DFT results

At the r²SCAN+rVV10 level, monoclinic K1 Mg1 Na1 Se4 Sn1 (P2/c) shows a unit cell volume (Z = 4) of 788.2 Å³. At the r2SCAN level, orthorhombic calcium tellurate (CaTeO4) (Pbcn) shows a unit cell volume of 332.4 Å³ and a number of formula units Z of 4. At the PET-OMat-S (machine-learned potential) level, cubic germanium monosulfide (Fm-3m) shows a unit cell volume (8 atoms) of 160.7 Å³. According to PBEsol, Pt (Fm-3m) has a unit cell volume of 60.06 Å³ and a number of atoms in the cell of 4.